Compound  Space group  Case  Method  Remark  Result
BiIn2O8Sb  Cmmm, No. 65  -  r2SCAN meta-GGA  -  2p-projected electron count per O site in the occupied bands 4.9; VBM-referenced center of mass of the occupied O 2p partial DOS -2.26 eV
Ir8Y3Zn  R3m, No. 160  -  r2SCAN meta-GGA  -  interband contribution to ε_2 at 0.5 eV 94; interband contribution to ε_2 at 0.75 eV 72; interband contribution to ε_2 at 1 eV 54; interband contribution to ε_2 at 1.25 eV 47; interband contribution to ε_2 at 1.5 eV 40; interband contribution to ε_2 at 2 eV 40
MgPdTe  F-43m, No. 216  (100) face  r2SCAN meta-GGA  on (100), next to Pd  dissociative adsorption barrier of gas-phase H2 (r2SCAN) 0.16 eV; r2SCAN activation energy for dissociation of adsorbed H2 0.30 eV; DFT-r2SCAN transition-state energy for bond cleavage in H2 0.16 eV; E_ads(dissociated H2, adjacent fragments, r2SCAN) 0.13 eV
AgLa2Ni4Sn3  P-4m2, No. 115  -  r2SCAN meta-GGA  -  interband contribution to ε_2 at 0.5 eV 62; interband contribution to ε_2 at 0.75 eV 30; interband contribution to ε_2 at 1 eV 22; interband contribution to ε_2 at 1.25 eV 19; interband contribution to ε_2 at 1.5 eV 19; interband contribution to ε_2 at 2 eV 14